Computed values

Q: What does r²SCAN give for alpha-NaFeO2-type HfN₂Sr?
A: The unit cell volume (hexagonal axes) is 171.0 Å³, the number of atoms in the cell is 12 and the volume per atom is 14.25 Å³.

Q: What does MACE-MPA-0+D3(BJ) (machine-learned potential) give for monoclinic Al₃Ga₂N₆Sc (C2/m)?
A: The unit cell volume is 220.6 Å³ and the number of atoms in the cell is 24.

Task: estimate the r²SCAN result for cubic ClNi (Fm3̄m).
Answer: unit cell volume 121.2 Å³ and number of formula units Z 4

Task: estimate the GGA-PBEsol result for Mn3Bi (Cmcm).
Answer: unit cell volume 241.1 Å³, number of atoms in the cell 16 and volume per atom 15.07 Å³